DFT-LDA predicts that trigonal ScAl2Ga3As6 (P31m) has a volume of the unit cell of 277.5 Å³, a number of atoms in the cell of 12 and a volume per atom of 23.13 Å³. DFT-LDA gives monoclinic GaSc2BN4 (Pm) a volume of the unit cell of 80.68 Å³, a number of atoms in the cell of 8 and a volume per atom of 10.08 Å³. GAM gives monoclinic SrCaPbSnO6 (Pc) a volume of the unit cell of 285.9 Å³ and a number of atoms in the cell of 20. r2SCAN+rVV10 predicts that tetragonal Al2GeTe (I-42d) has a volume of the unit cell of 424.1 Å³, a number of formula units Z of 4 and a volume per atom of 26.51 Å³.